Crystal; Symmetry; Functional; Remark; Result
Na₃CuAg₂As₂; C2/m; r²SCAN; -; volume of the unit cell (Z = 2) 347.2 Å³
LaYCo₂Ni₆B₂; P6/mmm; r²SCAN; -; volume of the unit cell (12 atoms) 151.4 Å³
InGaAlP₃; Cc; MACE-MPA-0 (machine-learned potential); -; "volume of the unit cell 544.2 Å³; number of formula units Z 4"
CsTlTeO₃; P2₁/c; r2SCAN+rVV10; -; volume of the unit cell (Z = 4) 555.1 Å³
CsBa₃PbBi; Pmc2₁; r2SCAN+rVV10; -; volume of the unit cell (Z = 2) 552.7 Å³
Zr₂Ta₃Ge₄; Pnma; r²SCAN; -; "volume of the unit cell 626.0 Å³; number of atoms in the cell 36"
TaPt₂S₃TeSe₂; Cm; r2SCAN+D3(BJ); -; volume of the unit cell (18 atoms) 387.1 Å³
GaAl₃N₄; Cm; PBEsol; -; "volume of the unit cell 342.0 Å³; number of atoms in the cell 32; volume per atom 10.69 Å³"
Au₂Sn₃Pb; P4₂/mcm; r²SCAN; -; "volume of the unit cell 312.2 Å³; number of formula units Z 2"
BeZnTe2; R3m; PBEsol; doubtful: it relaxed to a cell whose proportions differ from the given one's by over 8%; "volume of the unit cell (hexagonal axes) 299.2 Å³; number of formula units Z 3"
Yb₂InGe₂; P4/mbm; r2SCAN+rVV10; -; "volume of the unit cell (Z = 2) 222.3 Å³; volume per atom 22.23 Å³"
Li₁₂Sb₃As; Pm3̄m; PBEsol; -; "volume of the unit cell 261.4 Å³; number of atoms in the cell 16; volume per atom 16.34 Å³"
TeO₃; Pnna; SG4; -; "volume of the unit cell 211.2 Å³; number of formula units Z 4"
Ba₃Cu₂Cd₂As₄; P3̄m1; PBEsol; -; "volume of the unit cell 277.6 Å³; number of atoms in the cell 11"
SnSi2Ge3; Cmc21; r²SCAN; -; "volume of the unit cell (Z = 4) 565.2 Å³; volume per atom 23.55 Å³"
Cs2Zn(N3)4; Pca21; r²SCAN; -; "volume of the unit cell 1103 Å³; number of formula units Z 4; volume per atom 18.39 Å³"
MnP-type NiSi; Pnma; r2SCAN+rVV10; -; volume of the unit cell (Z = 4) 94.51 Å³
Ag2MgMnO4; P2/c; r²SCAN; -; "volume of the unit cell 189.0 Å³; number of atoms in the cell 16"
Ag₂CdSnSe₄; Pm; HSE06; -; "volume of the unit cell 231.3 Å³; number of atoms in the cell 8"
rock-salt KF; -; PBE+D4; -; volume of the unit cell (8 atoms) 156.4 Å³
Ti₂ZnN₂; P4mm; PBE; -; "volume of the unit cell 76.00 Å³; number of atoms in the cell 5"
Hf₂TiC₃; I4/mmm; SevenNet-0 (machine-learned potential); -; volume of the unit cell (12 atoms) 142.6 Å³
AuPS₂; Pm; optB86b-vdW; -; "volume of the unit cell 87.55 Å³; number of formula units Z 1"
GaAl₃P₃Bi; R3m; vdW-DF2; -; "volume of the unit cell (hexagonal axes, Z = 3) 594.9 Å³; volume per atom 24.79 Å³"